Task: estimate the r2SCAN+rVV10 result for monoclinic HoNaCl4 (P2/c).
Answer: E(VB) − E(VB−1) 0.06 eV

Q: What does r2SCAN+rVV10 give for tetragonal WNa2S4 (I-42m)?
A: The E(VB) − E(VB−1) is 0.00 eV.

Q: What does r2SCAN+rVV10 give for RbBr6Cl (P1)?
A: The E(VB) − E(VB−1) is 0.07 eV.

Q: What does r2SCAN meta-GGA give for triclinic Ca4P6O19 (P-1)?
A: The E(VB) − E(VB−1) is 0.01 eV.

Task: estimate the r2SCAN+rVV10 result for K6Cl5F (C2/m).
Answer: E(VB) − E(VB−1) 0.00 eV

Q: What does r2SCAN+rVV10 give for monoclinic YSmCs2S4 (P2/m)?
A: The E(VB) − E(VB−1) is 0.00 eV.

Q: What does r2SCAN+rVV10 give for monoclinic Ca2AsBr (C2/c)?
A: The E(VB) − E(VB−1) is 0.13 eV.

Q: What does r2SCAN+rVV10 give for BaLaCuTe2Se (Cmcm)?
A: The E(VB) − E(VB−1) is 0.01 eV.

Task: estimate the r2SCAN meta-GGA result for orthorhombic Ag2GeSiS4 (Pmn2_1).
Answer: E(VB) − E(VB−1) 0.00 eV

Task: estimate the r2SCAN+rVV10 result for triclinic C16H11FO4 (P-1).
Answer: E(VB) − E(VB−1) 0.02 eV

Q: What does r2SCAN meta-GGA give for monoclinic bismuth titanate (Pc)?
A: The E(VB) − E(VB−1) is 0.00 eV.

Q: What does r2SCAN meta-GGA give for monoclinic In2TlLi3O6 (C2/m)?
A: The E(VB) − E(VB−1) is 0.00 eV.

Q: What does r2SCAN meta-GGA give for hexagonal Nd3LiSiS7 (P6_3)?
A: The E(VB) − E(VB−1) is 0.01 eV.

Q: What does r2SCAN+rVV10 give for orthorhombic AuCs4Cl3 (Cmmm)?
A: The E(VB) − E(VB−1) is 0.98 eV.

Task: estimate the r2SCAN meta-GGA result for orthorhombic AlAgNa2As2 (Ibam).
Answer: E(VB) − E(VB−1) 0.45 eV

Task: estimate the r2SCAN meta-GGA result for Na2GaRhO4 (P2/m).
Answer: E(VB) − E(VB−1) 0.43 eV